Simulation summary

Calculations on K4U3TiS8 (R-3m) with r2SCAN+rVV10 yield an energy above the convex hull of 25 meV per atom, an E_coh per atom of 4.93 eV per atom, an electronic DOS g(E_F) of 0.20 per eV per atom, a bare linear specific-heat coefficient γ_b of 7.5 mJ/(mol K²), a mass density of 4.83 g/cm^3 and an energy of formation including the spin-orbit interaction of -1.728 eV per atom.
With DFT-r2SCAN, we obtain for Zn2Pt9Co (P4/mmm) an energy above the convex hull of 0.0 meV per atom, an E_coh per atom of 5.19 eV per atom, an electronic DOS g(E_F) of 0.72 per eV per atom, a bare linear specific-heat coefficient γ_b of 20.4 mJ/(mol K²), a mass density of 18.38 g/cm^3 and an energy of formation including the spin-orbit interaction of -0.271 eV per atom.
With DFT-r2SCAN, we obtain for La2Rh3AgGe4 (P-4m2) an energy above the convex hull of 70 meV per atom, an E_coh per atom of 5.04 eV per atom, an electronic DOS g(E_F) of 0.63 per eV per atom, a bare linear specific-heat coefficient γ_b of 14.9 mJ/(mol K²) and a mass density of 8.51 g/cm^3.
Calculations on HgPd6Ti (P4/mmm) with DFT-r2SCAN yield an energy above the convex hull of 0.0 meV per atom, an E_coh per atom of 4.17 eV per atom, an electronic DOS g(E_F) of 0.70 per eV per atom, a bare linear specific-heat coefficient γ_b of 13.12 mJ/(mol K²), a mass density of 11.9 g/cm^3 and an energy of formation including the spin-orbit interaction of -0.454 eV per atom.
With DFT-r2SCAN, we obtain for Li4PdHgSn2 (P-4m2) an energy above the convex hull of 0.0 meV per atom, an E_coh per atom of 2.67 eV per atom, an electronic DOS g(E_F) of 0.25 per eV per atom, a bare linear specific-heat coefficient γ_b of 4.72 mJ/(mol K²), a mass density of 6.82 g/cm^3 and an energy of formation including the spin-orbit interaction of -0.509 eV per atom.
With DFT-r2SCAN, we obtain for Fe4Rh2Pd5 (C2/m) an energy above the convex hull of 77 meV per atom, an E_coh per atom of 4.66 eV per atom, an electronic DOS g(E_F) of 0.59 per eV per atom, a bare linear specific-heat coefficient γ_b of 15.4 mJ/(mol K²) and a mass density of 10.38 g/cm^3.
With r2SCAN+rVV10, we obtain for SnCdAsP (R3m) an energy above the convex hull of 48 meV per atom, an E_coh per atom of 2.97 eV per atom, an electronic DOS g(E_F) of 0.04 per eV per atom, a bare linear specific-heat coefficient γ_b of 0.40 mJ/(mol K²), a mass density of 5.23 g/cm^3 and an energy of formation including the spin-orbit interaction of -0.123 eV per atom.
Calculations on Re2Sr3O9 (R-3m) with DFT-r2SCAN yield an energy above the convex hull of 7 meV per atom, an E_coh per atom of 5.79 eV per atom, an electronic DOS g(E_F) of 0.33 per eV per atom, a bare linear specific-heat coefficient γ_b of 10.8 mJ/(mol K²), a mass density of 7.33 g/cm^3 and an energy of formation including the spin-orbit interaction of -2.502 eV per atom.
Calculations on AgMgBa (Pnma) with DFT-r2SCAN yield an energy above the convex hull of 17 meV per atom, an E_coh per atom of 2.40 eV per atom, an electronic DOS g(E_F) of 0.76 per eV per atom, a bare linear specific-heat coefficient γ_b of 5.37 mJ/(mol K²) and a mass density of 4.82 g/cm^3.
With DFT-r2SCAN, we obtain for La3Y2NpN6 (C2/m) an energy above the convex hull of 14 meV per atom, an E_coh per atom of 6.10 eV per atom, an electronic DOS g(E_F) of 0.19 per eV per atom, a bare linear specific-heat coefficient γ_b of 5.3 mJ/(mol K²), a mass density of 7.68 g/cm^3 and an energy of formation including the spin-orbit interaction of -1.673 eV per atom.
With r2SCAN+rVV10, we obtain for NiBiAgTe3 (Pnma) an energy above the convex hull of 84 meV per atom, an E_coh per atom of 3.15 eV per atom, an electronic DOS g(E_F) of 0.22 per eV per atom, a bare linear specific-heat coefficient γ_b of 3.12 mJ/(mol K²), a mass density of 8.11 g/cm^3 and an energy of formation including the spin-orbit interaction of -0.100 eV per atom.
Calculations on Y3O (R-3c) with DFT-r2SCAN yield an energy above the convex hull of 99 meV per atom, an E_coh per atom of 5.31 eV per atom, an electronic DOS g(E_F) of 0.81 per eV per atom, a bare linear specific-heat coefficient γ_b of 7.60 mJ/(mol K²) and a mass density of 5.04 g/cm^3.
Calculations on Co3Be2Ge (P-3m1) with DFT-r2SCAN yield an energy above the convex hull of 0.0 meV per atom, an E_coh per atom of 4.48 eV per atom, an electronic DOS g(E_F) of 0.25 per eV per atom, a bare linear specific-heat coefficient γ_b of 3.60 mJ/(mol K²) and a mass density of 7.74 g/cm^3.
With DFT-r2SCAN, we obtain for Al3Ti (I4/mmm) an energy above the convex hull of 0.0 meV per atom, an E_coh per atom of 4.30 eV per atom, an electronic DOS g(E_F) of 0.31 per eV per atom, a bare linear specific-heat coefficient γ_b of 2.88 mJ/(mol K²) and a mass density of 3.43 g/cm^3. In experiments on Al3Ti (D0_22, I4/mmm), the density is 3.369 g/cm³.
With DFT-r2SCAN, we obtain for Sr2RuPtIn4 (Amm2) an energy above the convex hull of 98 meV per atom, an E_coh per atom of 3.68 eV per atom, an electronic DOS g(E_F) of 0.56 per eV per atom, a bare linear specific-heat coefficient γ_b of 10.56 mJ/(mol K²), a mass density of 7.86 g/cm^3 and an energy of formation including the spin-orbit interaction of -0.529 eV per atom.
Calculations on Pd5BaSi2 (Immm) with DFT-r2SCAN yield an energy above the convex hull of 4 meV per atom, an E_coh per atom of 4.69 eV per atom, an electronic DOS g(E_F) of 0.42 per eV per atom, a bare linear specific-heat coefficient γ_b of 8.00 mJ/(mol K²) and a mass density of 8.35 g/cm^3.
With DFT-r2SCAN, we obtain for GaVMn2 (P4/mmm) an energy above the convex hull of 25 meV per atom, an E_coh per atom of 3.78 eV per atom, an electronic DOS g(E_F) of 0.40 per eV per atom, a bare linear specific-heat coefficient γ_b of 3.80 mJ/(mol K²) and a mass density of 6.80 g/cm^3.
With DFT-r2SCAN, we obtain for PdRu3Y4 (P4/mmm) an energy above the convex hull of 12 meV per atom, an E_coh per atom of 5.42 eV per atom, an electronic DOS g(E_F) of 0.49 per eV per atom, a bare linear specific-heat coefficient γ_b of 9.20 mJ/(mol K²) and a mass density of 7.96 g/cm^3.
With r2SCAN+rVV10, we obtain for MnY3Ca3Se8 (R-3m) an energy above the convex hull of 55 meV per atom, an E_coh per atom of 5.02 eV per atom, an electronic DOS g(E_F) of 0.20 per eV per atom, a bare linear specific-heat coefficient γ_b of 7.2 mJ/(mol K²) and a mass density of 4.63 g/cm^3.
Calculations on YLa2P3 (I4/mmm) with r2SCAN+rVV10 yield an energy above the convex hull of 36 meV per atom, an E_coh per atom of 5.71 eV per atom, an electronic DOS g(E_F) of 0.04 per eV per atom, a bare linear specific-heat coefficient γ_b of 0.54 mJ/(mol K²) and a mass density of 4.87 g/cm^3.
Calculations on AlZn6Cu2 (C2/m) with DFT-r2SCAN yield an energy above the convex hull of 53 meV per atom, an E_coh per atom of 2.29 eV per atom, an electronic DOS g(E_F) of 0.23 per eV per atom, a bare linear specific-heat coefficient γ_b of 4.86 mJ/(mol K²) and a mass density of 7.24 g/cm^3.
With DFT-r2SCAN, we obtain for La2ScMg (P4/mmm) an energy above the convex hull of 68 meV per atom, an E_coh per atom of 3.40 eV per atom, an electronic DOS g(E_F) of 1.15 per eV per atom, a bare linear specific-heat coefficient γ_b of 10.88 mJ/(mol K²) and a mass density of 4.64 g/cm^3.
With DFT-r2SCAN, we obtain for ScNiRhIr (Pmmm) an energy above the convex hull of 61 meV per atom, an E_coh per atom of 5.87 eV per atom, an electronic DOS g(E_F) of 0.91 per eV per atom, a bare linear specific-heat coefficient γ_b of 8.60 mJ/(mol K²), a mass density of 11.73 g/cm^3 and an energy of formation including the spin-orbit interaction of -0.553 eV per atom.
Calculations on GaMgSc2N (P4/mmm) with DFT-r2SCAN yield an energy above the convex hull of 78 meV per atom, an E_coh per atom of 4.56 eV per atom, an electronic DOS g(E_F) of 0.08 per eV per atom, a bare linear specific-heat coefficient γ_b of 0.90 mJ/(mol K²) and a mass density of 4.07 g/cm^3.